First-principles data

BeAl₂SiN₄ (I4̄2m) | PBEsol, with HSE06's band energies | share of electron resistivity from LA and TA phonon scattering (nearest 5%): 15 % | electron transport lifetime τ_tr: 180 fs | electron mobility along the highest-mobility axis (full matrix elements): 940 cm2/V·s | magnitude of the Seebeck coefficient at an electron concentration of 10¹⁸ cm⁻³ in that model: 320 uV/K | HSE06 electron DOS effective mass: 0.37 m₀ | μ_n in the basal plane of a hexagonal, trigonal or tetragonal structure: 940 cm2/V·s